With DFT (r2SCAN), we obtain for TlPd2Li4Ge (P-4m2) an EFG Vzz (Ge) of 2.27 ×10²¹ V/m², an EFG asymmetry (Ge) of 0.00, an absolute value of the nuclear quadrupole coupling constant of germanium of 10.8 MHz and a highest nuclear quadrupole resonance frequency of germanium of 1.80 MHz.
Calculations on HfSiTe (P4/nmm) with r2SCAN+rVV10 yield an EFG Vzz (Hf) of 3.96 ×10²¹ V/m², an EFG asymmetry (Hf) of 0.00, an absolute value of the nuclear quadrupole coupling constant of hafnium of 323 MHz, a highest nuclear quadrupole resonance frequency of hafnium of 69.2 MHz, an EFG Vzz (Si) of -6.07 ×10²¹ V/m² and an EFG asymmetry (Si) of 0.00.
With DFT (r2SCAN), we obtain for SnGaIn2Ca (Cmcm) an EFG Vzz (Ca) of -0.54 ×10²¹ V/m², an EFG asymmetry (Ca) of 1, an absolute value of the nuclear quadrupole coupling constant of calcium of 0.536 MHz, a highest nuclear quadrupole resonance frequency of calcium of 0.103 MHz, an EFG Vzz (In) of 6.32 ×10²¹ V/m² and an EFG asymmetry (In) of 0.11.
With r2SCAN+rVV10, we obtain for BaNaP (P-62m) an EFG Vzz (Na) of -0.53 ×10²¹ V/m², an EFG asymmetry (Na) of 0.33, an absolute value of the nuclear quadrupole coupling constant of sodium of 1.33 MHz, a highest nuclear quadrupole resonance frequency of sodium of 0.675 MHz, an EFG Vzz (Ba) of 11.9 ×10²¹ V/m² and an EFG asymmetry (Ba) of 0.07.
Calculations on Pd12ZnBi3 (P4/mmm) with DFT (r2SCAN) yield an EFG Vzz (Zn) of 0.76 ×10²¹ V/m², an EFG asymmetry (Zn) of 0.00, an absolute value of the nuclear quadrupole coupling constant of zinc of 2.25 MHz and a highest nuclear quadrupole resonance frequency of zinc of 0.675 MHz.
Calculations on OsCsC3O3Cl3 (P21/c) with DFT (r2SCAN) yield an EFG Vzz (Cs) of 4.42 ×10²¹ V/m², an EFG asymmetry (Cs) of 0.79, an absolute value of the nuclear quadrupole coupling constant of cesium of 0.366 MHz and a highest nuclear quadrupole resonance frequency of cesium of 0.073 MHz.
With r2SCAN+rVV10, we obtain for FrAs2Se4 (P-1) an EFG Vzz (Fr) of -12.3 ×10²¹ V/m² and an EFG asymmetry (Fr) of 0.13.
Calculations on TlSbP2Se6 (P21) with r2SCAN+rVV10 yield an EFG Vzz (Tl) of -2.46 ×10²¹ V/m², an EFG asymmetry (Tl) of 0.62, an EFG Vzz (Sb) of -12.2 ×10²¹ V/m², an EFG asymmetry (Sb) of 0.16, an absolute value of the nuclear quadrupole coupling constant of antimony of 160 MHz and a highest nuclear quadrupole resonance frequency of antimony of 47.6 MHz.
With DFT (r2SCAN), we obtain for Mn3Ti2Si4 (Cmce) an EFG Vzz (Ti) of -2.52 ×10²¹ V/m², an EFG asymmetry (Ti) of 1, an absolute value of the nuclear quadrupole coupling constant of titanium of 15.1 MHz and a highest nuclear quadrupole resonance frequency of titanium of 2.88 MHz.
With r2SCAN+rVV10, we obtain for RaSe2 (C2/c) an EFG Vzz (Ra) of -6.56 ×10²¹ V/m², an EFG asymmetry (Ra) of 0.63, an EFG Vzz (Se) of 59.1 ×10²¹ V/m² and an EFG asymmetry (Se) of 0.08.
Calculations on YPd5Ag2 (I4/mmm) with DFT (r2SCAN) yield an EFG Vzz (Y) of 0.44 ×10²¹ V/m², an EFG asymmetry (Y) of 0.00, an EFG Vzz (Ag) of -1.56 ×10²¹ V/m² and an EFG asymmetry (Ag) of 0.00.
With DFT (r2SCAN), we obtain for Ga4Ir3NiSr2 (P-4m2) an EFG Vzz (Sr) of -1.89 ×10²¹ V/m², an EFG asymmetry (Sr) of 0.84, an absolute value of the nuclear quadrupole coupling constant of strontium of 14.0 MHz, a highest nuclear quadrupole resonance frequency of strontium of 2.19 MHz and an EFG asymmetry (Ni) of 0.00.
Calculations on ordered Zr0.2Ti0.8Fe (P4/mmm) with DFT (r2SCAN) yield an EFG Vzz (Zr) of -5.36 ×10²¹ V/m², an EFG asymmetry (Zr) of 0.00, an absolute value of the nuclear quadrupole coupling constant of zirconium of 22.8 MHz and a highest nuclear quadrupole resonance frequency of zirconium of 6.84 MHz.
Calculations on Pd7B3 (P63mc) with DFT (r2SCAN) yield an EFG Vzz (B) of -0.64 ×10²¹ V/m², an EFG asymmetry (B) of 0.14, an absolute value of the nuclear quadrupole coupling constant of boron of 0.627 MHz and a highest nuclear quadrupole resonance frequency of boron of 0.314 MHz.
Calculations on Ga3Co2Zr (Cmcm) with DFT (r2SCAN) yield an EFG Vzz (Zr) of 7.47 ×10²¹ V/m², an EFG asymmetry (Zr) of 0.89, an absolute value of the nuclear quadrupole coupling constant of zirconium of 31.8 MHz, a highest nuclear quadrupole resonance frequency of zirconium of 8.56 MHz, an EFG Vzz (Co) of 0.97 ×10²¹ V/m² and an EFG asymmetry (Co) of 0.59.
Calculations on Sc6Pd7Al16 (Fm-3m) with DFT (r2SCAN) yield an EFG Vzz (Sc) of 2.97 ×10²¹ V/m², an EFG asymmetry (Sc) of 0.00, an absolute value of the nuclear quadrupole coupling constant of scandium of 15.8 MHz and a highest nuclear quadrupole resonance frequency of scandium of 3.38 MHz.
With DFT (r2SCAN), we obtain for Pt2ScY (P4/mmm) an EFG Vzz (Y) of -2.83 ×10²¹ V/m², an EFG asymmetry (Y) of 0.00, an EFG Vzz (Sc) of 0.85 ×10²¹ V/m², an EFG asymmetry (Sc) of 0.00, an absolute value of the nuclear quadrupole coupling constant of scandium of 4.50 MHz and a highest nuclear quadrupole resonance frequency of scandium of 0.965 MHz.
With DFT (r2SCAN), we obtain for CuYSi3 (P2/m) an EFG Vzz (Y) of 0.89 ×10²¹ V/m², an EFG asymmetry (Y) of 0.26, an EFG Vzz (Cu) of 1.10 ×10²¹ V/m², an EFG asymmetry (Cu) of 0.48, an absolute value of the nuclear quadrupole coupling constant of copper of 5.86 MHz and a highest nuclear quadrupole resonance frequency of copper of 3.04 MHz.
Calculations on GaMoTi3 (C2/m) with DFT (r2SCAN) yield an EFG Vzz (Mo) of -3.14 ×10²¹ V/m², an EFG asymmetry (Mo) of 0.97, an absolute value of the nuclear quadrupole coupling constant of molybdenum of 1.67 MHz, a highest nuclear quadrupole resonance frequency of molybdenum of 0.444 MHz, an EFG Vzz (Ga) of 5.99 ×10²¹ V/m² and an EFG asymmetry (Ga) of 0.02.
With DFT (r2SCAN), we obtain for PbSCNCl (Pnma) an EFG Vzz (Pb) of 3.27 ×10²¹ V/m², an EFG asymmetry (Pb) of 0.05, an EFG Vzz (C) of -3.34 ×10²¹ V/m², an EFG asymmetry (C) of 0.16, an EFG Vzz (N) of -4.32 ×10²¹ V/m² and an EFG asymmetry (N) of 0.02.
Calculations on AuNi2 (Fd-3m) with DFT (r2SCAN) yield an EFG Vzz (Ni) of 2.17 ×10²¹ V/m², an EFG asymmetry (Ni) of 0.00, an absolute value of the nuclear quadrupole coupling constant of nickel of 8.50 MHz, a highest nuclear quadrupole resonance frequency of nickel of 4.25 MHz and an EFG Vzz (Au) of 0.00 ×10²¹ V/m².
With DFT (r2SCAN), we obtain for Ga2Ru3Sc3B (P-62m) an EFG Vzz (B) of 0.02 ×10²¹ V/m².
With DFT (r2SCAN), we obtain for NaCr(SeO4)2 (C2/m) an EFG Vzz (Na) of -0.90 ×10²¹ V/m², an EFG asymmetry (Na) of 0.71, an absolute value of the nuclear quadrupole coupling constant of sodium of 2.27 MHz, a highest nuclear quadrupole resonance frequency of sodium of 1.23 MHz, an EFG Vzz (Cr) of -1.68 ×10²¹ V/m² and an EFG asymmetry (Cr) of 0.46.
With DFT (r2SCAN), we obtain for Co8NbY3 (R3m) an EFG Vzz (Nb) of 0.07 ×10²¹ V/m², an EFG asymmetry (Nb) of 0.00, an absolute value of the nuclear quadrupole coupling constant of niobium of 0.544 MHz and a highest nuclear quadrupole resonance frequency of niobium of 0.091 MHz.